With r2SCAN meta-GGA, we obtain for monoclinic CaO4Rb2Zn2 (No. 12) a mean Rb Bader volume of 24.2 Å3, a mean Ca Bader volume of 11.6 Å3, a mean Zn Bader volume of 10.8 Å3 and a mean O Bader volume of 16.1 Å3.
Calculations on hexagonal In4NaRb (No. 191) with r2SCAN meta-GGA yield an absolute value of the nuclear quadrupole coupling constant of sodium of 0.706 MHz, a highest-frequency Na NQR line of 0.353 MHz, an EFG tensor eigenvalue Vzz for In of 13.9 ×10²¹ V/m², a (Vxx − Vyy)/Vzz at the In site of 0.00, an absolute value of the nuclear quadrupole coupling constant of indium of 259 MHz and a highest-frequency In NQR line of 43.2 MHz.
Calculations on tetragonal Ag2Cl7CsK2 (No. 139) with r2SCAN+rVV10 yield an absolute value of the nuclear quadrupole coupling constant of potassium of 1.19 MHz and a highest-frequency K NQR line of 0.596 MHz.
With r2SCAN meta-GGA, we obtain for a Bi(Nb) center in amorphous Nb2O5 (mean over sites) (remark: the same calculation in HSE06 failed its lab check; a learned potential made the glass) a (+/0) charge transition level above the VBM of 0.91 eV, a (0/−) charge transition level above the VBM of 1.81 eV, a (−/2−) charge transition level above the VBM of 0.60 eV, a (2−/3−) charge transition level above the VBM of 3.23 eV, a (0/2−) charge transition level above the VBM of 1.20 eV and a (+/2−) charge transition level above the VBM of 1.11 eV.
With r2SCAN meta-GGA, we obtain for rhombohedral Ni4Sc3 (No. 148) an optical absorption per unit volume of a small spherical particle in water between 400 and 700 nm of 16 μm²/μm³ and an optical absorption per unit volume of a small spherical particle in water between 700 and 1350 nm of 5.3 μm²/μm³.
With r2SCAN meta-GGA, we obtain for tetragonal Be2H7LiNa2 (No. 113) a calculated band gap of 5.30 eV.
Calculations on a (100) slab of orthorhombic RhY3 (No. 62) (terminated by 2 Y over Rh) with r2SCAN meta-GGA yield a perpendicular relaxation of the outermost yttrium atoms away from the slab's central plane of -0.28 Å.
With DFT-LDA, we obtain for orthorhombic CaMn2NP (No. 63) a density of states within about 0.4 eV of the Fermi energy of 0.645 states/eV per atom, a degree of spin polarisation around EF of -18.84 % and a max. atomic spin moment ms of 1.168 Bohr magnetons.
With r2SCAN meta-GGA, we obtain for Ni8ZnGe2 (C2/m) an ε″ (interband, 0.5 eV) of 91, an ε″ (interband, 0.75 eV) of 57, an ε″ (interband, 1 eV) of 39, an ε″ (interband, 1.25 eV) of 32, an ε″ (interband, 1.5 eV) of 25 and an ε″ (interband, 2 eV) of 15.
Calculations on tetragonal Al2IrMn2RhTi2 (No. 115) with r2SCAN meta-GGA yield a maximum spin moment within an atomic sphere of 3.49 Bohr magnetons.
Calculations on Ti5B2P (I4/mcm) with r2SCAN meta-GGA yield a 3d orbital population per Ti atom (occupied states) of 2.9, an occupied Ti 3d band center relative to the Fermi level of -1.61 eV, a 2p orbital population per B atom (occupied states) of 2.8, an occupied B 2p band center relative to the Fermi level of -2.85 eV, a 3p orbital population per P atom (occupied states) of 3.9 and an occupied P 3p band center relative to the Fermi level of -4.24 eV.
With r2SCAN meta-GGA, we obtain for rhombohedral Au4LaPt (No. 160) a ρλ product along the least favorable axis of 20.9 ×10⁻¹⁶ Ω m².
Calculations on electrons in Ba9Ge4O (I4/m) with HSE06+SOC yield a peak thermoelectric power factor per relaxation time at 300 K for a thermopower magnitude of 100 μV/K or more of 5.1 ×10¹⁰ W/(m K² s).
With r2SCAN meta-GGA, we obtain for hexagonal AgLa3S7Si (No. 173) (at 600 K) a κ_lat (a axis) of 0.88 W/m-K, a κph ∥ b of 0.88 W/m-K and a κL along c of 1.8 W/m-K.
With HSE06 hybrid DFT, we obtain for orthorhombic GeNb4Si3W2 (No. 38) a calculated band gap of 0.00 eV.
With HSE06 hybrid DFT, we obtain for trigonal Bi2Pb7 (No. 162) (-1.6% biaxial strain in the (0001) plane) a calculated band gap of 0.00 eV.
With DFT (PBEsol), we obtain for Al5NP3As (Imm2) a S-wave velocity of the polycrystalline material of 4.105 km/s and an elastic-constant Debye temperature TD of 516.9 K.
Calculations on cubic La2O3 (temperature: 600) with r2SCAN meta-GGA yield a lattice thermal conductivity along the most conductive direction at 600 K (BTE, r2SCAN) of 3.42 W/m-K, an average lattice thermal conductivity κL at 600 K without isotope scattering (Boltzmann transport equation, r2SCAN) of 3.43 W/m-K, a four-phonon scattering rate of heat-carrying phonons normalized to their total rate at 600 K (Boltzmann equation, r2SCAN functional) of 5.5 %, a phonon mean-free-path at a normalised accumulated thermal conductivity of 0.5 at 600 K (Peierls–Boltzmann equation, r²SCAN) of 43.9 nm, a phononic thermal conductivity κph parallel to the crystallographic a axis at 600 K from the BTE at the r2SCAN level of 3.42 W/m-K and a r2SCAN lattice thermal conductivity κL in the b direction at 600 K from the phonon Boltzmann equation of 3.42 W/m-K.
With r2SCAN+rVV10, we obtain for Ag3PtBr8 (C222) a density of states at the Fermi energy including spin-orbit interaction of 0.41 per eV per atom.
Calculations on cubic N2TiV (No. 227) with DFT (PBEsol) yield a ρ_calc of 5.95 g/cm3, a decomposition energy ΔEd (compound minus competing phases) of 98 meV atom⁻¹ and a Fermi-level density of states of 0.47 per eV per atom.
Calculations on orthorhombic Ca2CdSb2 (No. 36) with r2SCAN+rVV10 yield a ΔE_hull of 0.0 meV atom⁻¹, a cohesion energy of 3.23 eV atom⁻¹, a ρ_calc of 4.95 g/cm3 and a formation energy with SOC of -0.959 eV atom⁻¹.
Calculations on tetragonal Rh6RuTi (No. 123) with r2SCAN meta-GGA yield an ε″ (interband, 0.5 eV) of 138, an ε″ (interband, 0.75 eV) of 115, an ε″ (interband, 1 eV) of 75, an ε″ (interband, 1.25 eV) of 60, an ε″ (interband, 1.5 eV) of 55 and an ε″ (interband, 2 eV) of 48.
Calculations on monoclinic Be2Pb4S3Se3 (No. 12) with r2SCAN-L yield a calculated minimum direct band gap of 1.069 eV.
With r2SCAN+rVV10, we obtain for Fm-3m Pb(100) on top of Pm-3m KZnF3(100), fit 2 (remark: this method failed a lab check: work of separation) a W_sep of 0.485 J m⁻².